crystal & space group & case & theory & remark & result \\
\hline
corundum aluminium oxide & - & vacancy-assisted diffusion of substitutional Ca on Al sites, q = -4 & RPA+ on r2SCAN's orbitals & 2 of the search's elastic bands or relaxations gave no result, which could hide a lower path; The guest and the vacancy have formal charges of one sign, so they may repel, and be kept together only by the definition; this method missed its lab check & diffusion barrier in the (0 0 1) plane 2.63 eV \\
Sc11Nb3O24 & P1 & interstitial Nb & HSE06 hybrid DFT & further charges may be stable & (+2/+1) double donor level above the valence band 4.11 eV; (+2/+1) double donor level below the conduction band 0.69 eV \\